| Crystal | Symmetry | Theory | Remark | Net magnetic moment [μB/formula unit] |
|---|---|---|---|---|
| CoNi2Sn | P4/mmm | r²SCAN | another spin order may be lower | 1.28 |
| CdZn6Si42P6 | P-31m | r2SCAN+rVV10 | - | 0.00 |